the Rh-Pt compound RhPt3 (space group P4/mmm) was studied in SCAN+rVV10, where its unit-cell volume equals 57.59 Å³, its number of formula units Z equals 1 and its volume per atom equals 14.40 Å³.
Within PBEsol, Fe8Co3Ni (space group C2/m) is found to have a unit-cell volume of 265.5 Å³ and a number of formula units Z of 2.
Within MACE-MPA-0 (machine-learned potential), the Mg-Sc compound MgSc (space group C2/m) is found to have a unit-cell volume (8 atoms) of 190.1 Å³ and a volume per atom of 23.76 Å³.
Within PBE, the W-Re compound W3Re (space group P2/m) is found to have a unit-cell volume of 63.40 Å³, a number of atoms in the cell of 4 and a volume per atom of 15.85 Å³.
Within HSE06, Cs2SnCl5Br (space group I4mm) is found to have a unit-cell volume (Z = 2) of 619.0 Å³ and a volume per atom of 34.39 Å³.
Within r²SCAN, the Sr-Y-Pt compound Sr4YPt4 (space group C2/m) is found to have a unit-cell volume of 499.9 Å³, a number of formula units Z of 2 and a volume per atom of 27.77 Å³.
C14H18N4O3 (space group P-1) was studied in r²SCAN+rVV10, where its unit-cell volume equals 698.1 Å³, its number of atoms in the cell equals 78 and its volume per atom equals 8.950 Å³.
Ge5C (space group I-4m2) was studied in PBE, where its unit-cell volume (Z = 2) equals 237.0 Å³.